Computed values

Task: estimate the r²SCAN+rVV10 result for NiGa2Se4 in P-3m1, trigonal.
Answer: exfoliation energy 16.4 meV/Å², layer exfoliation energy (ΔE_exf) 29 meV/atom, ionization potential of the 2D sheet 4.89 eV and monolayer electron affinity χ 3.70 eV